DFT results

With GGA-PBEsol, we obtain for Ba$_2$RuZnO$_6$ [Fm$\bar{3}$m, No. 225] (uniaxially strained by +2% along [111]) (remark: not the ground state) a calculated E$_{gap}$ of 0.00 eV.
With r2SCAN meta-GGA, we obtain for a disordered solid solution of Mg$_{0.875}$Zn$_{0.125}$GeAs$_2$ [I$\bar{4}$2d, No. 122] an E$_{mix}$ of 3.8 meV per atom, an alloy interaction parameter of 0.139 eV per shared site, a mass per unit volume of 4.29 g/cm3 and an excess volume over the linear Vegard interpolation between end members of 0.1 %.
With r2SCAN+rVV10 shifted to the HSE06 gap, we obtain for C$_6$H$_3$Li$_2$N$_3$O$_7$ [P2$_1$, No. 4] a long-wavelength limit of the optical refractive index n$_∞$ of 1.70, an electronic dielectric constant of 2.89, a real part of the complex refractive index at 589 nm of 1.73, a birefringence in the long-wavelength limit of 0.255, a birefringence (λ = 589 nm) of 0.276 and an Abbe number V$_d$ of 30.
Calculations on Cr1 Mo1 Nb1 O6 [C2/c] with r2SCAN+U yield an n-type DOS effective mass of 2.1 mₑ, a N$_c$ at 300 K of 7.7e+19 per cm³, an energy offset of the next same-spin conduction band of 0.27 eV, an E$_{CBM}$(opposite spin) − E$_{CBM}$ of 0.70 eV, a m$_h$ of 2.2 mₑ and a m$_{dh}$* of 2.2 mₑ.